First-principles data

ZnSc6Se5 (space group C2/m) / r2SCAN / reflectance at 450 nm: 29 % / reflectance at 550 nm: 38 % / reflectance at 633 nm: 46 % / reflectance at 650 nm: 47 %
Au (110) (Fm-3m)/ZnSe (110) (F-43m) / r2SCAN+rVV10 with HSE06 band edges (remark: this method failed a lab check: a barrier's change between two metals on one substrate) / barrier height Φ_Bn: 1.17 eV / barrier height Φ_Bp: 1.17 eV; vs experiment: Au on ZnSe: Schottky barrier for electrons 1.36 eV (300 K, vacuum cleaved, photoresponse), Schottky barrier for holes 1.34 eV (interface Fermi level above valence band maximum)
I-42d SiO2(001) on P-421m BaS3(001) / r2SCAN+rVV10 / work of separation (WoS): 1.38 J/m2 / minimum atom–atom distance between film and substrate: 2.19 Å / interface dipole barrier: 3.27 eV
Mn3(SeO3)3·H2O (space group P-1) / r2SCAN+U / energy above hull (E_hull): 0.0 meV atom⁻¹ / crystal density: 3.66 g/cm3
KTbS2 (space group R-3m), N on S's site / r2SCAN+rVV10 with HSE06 band edges / N_unpaired (q = +2): 1 / N_unpaired (q = +1): 0.00 / N_unpaired (q = 0): 1 / N_unpaired (q = -1): 0.00
Mg7NiO8 (space group P4/mmm) / PBEsol+U / wavenumber ν̃ of the most intense IR line: 389 1/cm / IR intensity of the most intense mode: 5434 km/mol / infrared intensity sum: 9436 km/mol / maximum polar LO phonon wavenumber: 681 1/cm
Ir2Ga9 (space group P2_1/c) / r2SCAN / Ir 5d partial density of states at the Fermi level per eV per Ir atom: 0.18 / Ga 4s partial density of states at the Fermi level per eV per Ga atom: 0.043 / Ga 4p partial density of states at the Fermi level per eV per Ga atom: 0.16
MoO3-II (space group P21/m), O vacancy, site 2e at 0.6 0.25 0.18 / r2SCAN+rVV10 with HSE06 band edges (remark: further charges may be stable) / emission bandwidth at 300 K for hole capture by a center of charge +1: 0.60 eV
Ti8VGe2 (space group C2/m) / r2SCAN / d(log moment)/d(log volume): 3.50 / bulk modulus (K): 113 GPa
barium monogermanide (BaGe) (space group Cmcm) / HSE06 + spin-orbit coupling / undoped electrical conductivity over relaxation time along the c axis at 300 K: 130 ×10¹⁸ per Ω m s / undoped electrical conductivity over relaxation time along the c axis at 600 K: 140 ×10¹⁸ per Ω m s / undoped electrical conductivity over relaxation time along the c axis at 900 K: 150 ×10¹⁸ per Ω m s
KAsF6 (space group R-3) / DD-r2SCANH+SOC / computed E_g: 12.63 eV
CaRh4In3 (space group P4/mmm) / r2SCAN / V/N: 17.0 Å3/atom
Mg2Co3Ga (space group R-3m), +2% biaxial strain in the (0001) plane, other dimensions held / SevenNet-l3i5 (machine-learned potential) / lowest zone-centre optic mode frequency (negative when imaginary): 92.15 1/cm
LiPaN2 (space group I4_1/amd) / r2SCAN / electron effective mass for density of states calculations: 16 m0 / CB effective density of states at 300 K: 1.5e+21 cm^-3 / splitting between the lowest and second-lowest conduction bands: 0.05 eV / effective mass of holes: 0.77 m0 / m_dh*: 1.5 m0 / VB effective density of states at 300 K: 4.8e+19 cm^-3
Pb2Cu(PO4)2 (space group C2/m) / r2SCAN+U / occupation n_6s per Pb atom: 1.9 / occupied Pb 6s band centre relative to the VBM: -4.83 eV / occupation n_6p per Pb atom: 0.8 / occupied Pb 6p band centre relative to the VBM: -3.27 eV / occupation n_3d per Cu atom: 9.2 / occupied Cu 3d band centre relative to the VBM: -3.34 eV
Rb2Y2TiSe6 (space group C2/m) / r2SCAN+rVV10 shifted to the HSE06 gap / computed absorption onset relative to the band gap: 0.28 eV / optical absorption edge at 10 μm⁻¹ (direct transitions only): 2.10 eV / direct absorption coefficient at 589 nm: 10 per μm / ideal solar cell efficiency for a 0.5 μm thick absorber with direct absorption only: 19.9 %
Mg2As2Te2Se3 (space group P-3m1) / HSE06 / computed smallest valence-to-conduction band separation at the same k-point: 1.40 eV
Sn3Bi (space group Fm-3m) / r2SCAN+rVV10 / E_f: 0.20 eV/atom
Cs2PaBr5Cl (space group I4mm) / r2SCAN+rVV10 / energy above hull (E_hull): 3 meV atom⁻¹ / E_coh: 3.94 eV/atom / crystal density: 4.68 g/cm3 / formation energy with SOC: -2.035 eV/atom
ScMn2Pd9 (space group P4/mmm), (110) facet / r2SCAN / surface energy γ: 1.76 J/m2
Sr5Cr3F19 (space group P1) / r2SCAN+U / C11: 127 GPa / C12: 26.7 GPa / C13: 19.3 GPa / C22: 85.4 GPa / C23: 50.9 GPa / C33: 87.6 GPa
SrHf(PO4)2 (space group P-3) / r2SCAN / computed smallest valence-to-conduction band separation at the same k-point: 5.34 eV / computed fundamental gap including spin–orbit effects: 5.20 eV
LaAg5Cl8 (space group I-4) / r2SCAN / V/N: 22.8 Å3/atom
NaBeBi (space group P6_3/mmc) / PET-OMat-S+D3(BJ) (machine-learned potential) / V/N: 23.5 Å3/atom
Ti2IrGa2 (space group I4/mmm) / r2SCAN / V/N: 15.5 Å3/atom
MgS2 (space group Pa-3) / HSE06 / computed smallest valence-to-conduction band separation at the same k-point: 3.79 eV / computed fundamental gap including spin–orbit effects: 3.53 eV
FeGa4Al (space group I4/mcm) / MACE-MPA-0 (machine-learned potential) / lowest zone-centre optic mode frequency (negative when imaginary): 75.16 1/cm
AcAmB12 (space group P4/mmm) / r2SCAN / d_NN(B–B): 1.66 Å / minimum Am–B interatomic distance: 3.05 Å / minimum Ac–B interatomic distance: 3.07 Å
BaPt (space group P6_3/mmc) / r2SCAN / lightness in the CIE L*a*b* color space: 63 / CIELAB a*: 3 / b* coordinate in CIELAB colour space: -5 / CIELAB chroma: 6
GeSiTe3 (space group C2/m) / r2SCAN+rVV10, without spin-orbit coupling, averaged at 300 K, over all directions / average effective mass of holes: 0.66 m0
Bi2Ge3Te6 (space group R-3m) / HSE06 + spin-orbit coupling / intrinsic carrier concentration n_i at T = 300 K: 1.6e+17 cm^-3 / intrinsic carrier concentration n_i at T = 600 K: 5.2e+18 cm^-3 / intrinsic carrier concentration n_i at T = 900 K: 2.2e+19 cm^-3
Hg2As3Cl (space group C2/c) / r2SCAN+rVV10 / d_NN(As–As): 2.43 Å / minimum Hg–As interatomic distance: 2.52 Å / minimum Hg–Cl interatomic distance: 3.08 Å